Within r2SCAN+rVV10, Ni2ZrSn in Fm-3m is found to have a cell volume (Z = 4) of 243.4 Å³.
NiAuIn in No. 74 was studied in DFT (r2SCAN), where its unit cell volume (12 atoms) equals 219.6 Å³.